Within r2SCAN, CaYSn₂ in Amm2 is found to have an energy above the ground-state hull of 42 meV/atom, a cohesive energy per atom of 3.94 eV atom⁻¹, an electronic density of states at the Fermi level N(EF) of 0.62 per eV per atom, a bare linear specific-heat coefficient γb of 5.80 mJ/(mol K²), a crystallographic density Dx of 5.31 g/cm^3 and a ΔHf (incl. SOC) of -0.761 eV atom⁻¹. Within r2SCAN, Ba5Mg4Zn4 in I4/m is found to have an energy above the ground-state hull of 30 meV/atom, a cohesive energy per atom of 1.89 eV atom⁻¹, an electronic density of states at the Fermi level N(EF) of 0.77 per eV per atom, a bare linear specific-heat coefficient γb of 23.5 mJ/(mol K²) and a crystallographic density Dx of 4.11 g/cm^3. Within PBEsol+DMFT, TiWMoCo in Imm2 is found to have a Sommerfeld constant of 18.780 mJ/(mol K²). VCuZn6 in Amm2 was studied in r2SCAN, where its energy above the ground-state hull equals 68 meV/atom, its cohesive energy per atom equals 2.20 eV atom⁻¹, its electronic density of states at the Fermi level N(EF) equals 0.27 per eV per atom, its bare linear specific-heat coefficient γb equals 5.12 mJ/(mol K²) and its crystallographic density Dx equals 7.63 g/cm^3.